Simulation summary

- Ag2GaBSe4 (121) surface [I-4]: r2SCAN+rVV10 surface energy γ 0.55 J/m2
- BaCuSn [C2/m], (110) surface, 8.3 Å film: PET-MAD-S 1.6 (machine-learned potential) surface energy γ 0.85 J/m2